Computed values

1. trigonal PdIrSbO6 (space group P-31c): HSE06 theoretical gap of one spin 2.43 eV
2. Ag6MgF12 (space group R-3): HSE06 theoretical gap of one spin 4.60 eV